Simulation summary

Compound, Symmetry, Functional, Result
ZnSnS3, R-3, r²SCAN, "volume of the unit cell (hexagonal axes, Z = 6) 663.1 Å³; volume per atom 22.10 Å³"
monoclinic Cr2Ge, C2/m, r²SCAN, cell volume 176.8 Å³; number of atoms in the cell 12
Ba4SbI4Cl, Immm, PBEsol, unit cell volume 875.8 Å³; number of formula units Z 2
InGaPoSe2, Cc, LDA, unit cell volume (Z = 4) 605.8 Å³
cubic Bi3Al5O12, Ia-3d, r²SCAN, volume of the unit cell (160 atoms) 1846 Å³
tetragonal Ti3Cu2Al2, I4mm, MACE-MPA-0 (machine-learned potential), unit-cell volume 208.2 Å³; number of formula units Z 2
trigonal BiPdSe, P3m1, r²SCAN, unit cell volume 69.27 Å³; number of formula units Z 1
hexagonal SiP2O7, P63/m, r²SCAN, cell volume V (Z = 2) 232.0 Å³; volume per atom 11.60 Å³
HfTiF6, Fm-3m, r²SCAN, volume of the conventional unit cell 553.9 Å³; number of formula units Z 4
SnTi3O8, P3m1, rigid-ion Morse (force field), cell volume V (12 atoms) 295.4 Å³
orthorhombic CdNbVO6, Amm2, HSE06, unit cell volume 336.2 Å³; number of atoms in the cell 18
cubic IrSb3, Im-3, PBE, conventional cell volume 828.8 Å³; number of atoms in the cell 32; volume per atom 25.90 Å³
cubic TaNiAl2, Fm-3m, LDA, conventional cell volume 221.9 Å³; number of formula units Z 4
monoclinic MgHgZn2Se4, Cm, SevenNet-l3i5 (machine-learned potential), volume of the unit cell (16 atoms) 420.0 Å³
BaCrSi2O6, I4/mmm, r²SCAN+U, cell volume V 568.4 Å³; number of formula units Z 4
tetragonal Na2Sr2Hg, P4/mmm, PBEsol, unit cell volume (10 atoms) 367.7 Å³